Simulation summary

Compound & Space group & Functional & Electron mean free path λ at room temperature (r2SCAN) [nm] \\
\hline
orthorhombic BaRh5As3 & Cmcm, No. 63 & phonons alone in r²SCAN, at 300 K & 3.5 \\
tetragonal CoNiBe2 & P4/mmm, No. 123 & phonons alone in r²SCAN, at 300 K & 19.6 \\